First-principles data

Formula & Symmetry & Method & Result \\
\hline
W4Nb5 & P-3m1 & SG4 & volume of the conventional unit cell (Z = 1) 149.3 Å³ \\
Y4SnSbS2 & P2/m & PET-OMat-S (machine-learned potential) & volume of the conventional unit cell 203.8 Å³; number of atoms in the cell 8 \\
GaNiSc₄ & P2₁/m, monoclinic & r2SCAN meta-GGA & volume of the conventional unit cell 235.6 Å³; number of atoms in the cell 12; volume per atom 19.63 Å³ \\
KGeI₃ & R3m, rhombohedral & DFT-LDA & volume of the conventional unit cell (hexagonal axes, Z = 3) 585.7 Å³; volume per atom 39.05 Å³ \\
CuInO2 & R3m & SevenNet-l3i5 (machine-learned potential) & volume of the conventional unit cell (hexagonal axes) 171.2 Å³; number of formula units Z 3 \\
HfGeSi₂O₈ & P3, trigonal & DFT (PBEsol) & volume of the conventional unit cell 224.9 Å³; number of formula units Z 1 \\
L12 Pd3Sn & Pm-3m & rev-vdW-DF2 & volume of the conventional unit cell 64.35 Å³; number of atoms in the cell 4 \\
Al₂BiLaO₆ & Imm2, orthorhombic & optB88-vdW & volume of the conventional unit cell (20 atoms) 224.0 Å³ \\
Ga₆Cd₅O₁₄ & Cmc2₁, orthorhombic & r2SCAN meta-GGA & volume of the conventional unit cell (100 atoms) 1319 Å³ \\
KAuCl4 & P21/c & r²SCAN+rVV10 & volume of the conventional unit cell (24 atoms) 646.6 Å³ \\
AlPtCo₂ & I4/mmm, tetragonal & EAM (force field) & volume of the conventional unit cell (8 atoms) 104.5 Å³ \\
Rh2CuAl & Fm-3m & DFT (PBEsol) & volume of the conventional unit cell 205.4 Å³; number of atoms in the cell 16 \\
Al₃Y₄N₇ & R3m, rhombohedral & r2SCAN meta-GGA & volume of the conventional unit cell (hexagonal axes, 42 atoms) 499.7 Å³ \\
Ti₃SeS₅ & Pmn2₁, orthorhombic & r²SCAN+rVV10 & volume of the conventional unit cell 354.1 Å³; number of formula units Z 2; volume per atom 19.67 Å³ \\
AuRaSeF & P4/nmm, tetragonal & PET-MAD-S 1.6 (machine-learned potential) & volume of the conventional unit cell 194.1 Å³; number of formula units Z 2 \\
HoLiSe₂ & R3̄m, rhombohedral & r2SCAN meta-GGA & volume of the conventional unit cell (hexagonal axes) 274.2 Å³; number of formula units Z 3 \\
SnGeSi10 & Pm & GFN1-xTB (tight binding) & volume of the conventional unit cell (Z = 1) 274.1 Å³; volume per atom 22.84 Å³ \\
SnF₃Br & Pmmn, orthorhombic & PET-MAD-S 1.6+D3(BJ) (machine-learned potential) & volume of the conventional unit cell 195.6 Å³; number of formula units Z 2 \\
Ag₅Ba & P6/mmm, hexagonal & PET-OMat-S (machine-learned potential) & volume of the conventional unit cell 141.1 Å³; number of atoms in the cell 6; volume per atom 23.51 Å³ \\
PbZnSeTe & R3m & SevenNet-l3i5 (machine-learned potential) & volume of the conventional unit cell (hexagonal axes) 357.4 Å³; number of atoms in the cell 12 \\
B1 SrS & - & DFT-LDA & volume of the conventional unit cell 206.7 Å³; number of formula units Z 4 \\
AuIn₂Ag & Cmmm, orthorhombic & DFT-LDA & volume of the conventional unit cell (Z = 2) 160.9 Å³ \\
Pt₆Mn₅Sc & Cmmm, orthorhombic & r2SCAN meta-GGA & volume of the conventional unit cell (24 atoms) 363.8 Å³ \\
chalcopyrite CdGeP₂ & - & PET-OMat-S (machine-learned potential) & volume of the conventional unit cell (Z = 4) 369.8 Å³; volume per atom 23.11 Å³ \\